crystal	space group	functional	unit cell volume [Å³]	number of formula units Z
zinc-blende HgO	-	LDA	135.6	4
HfI4Zr	P21/m, #11	HSE06	436.7	2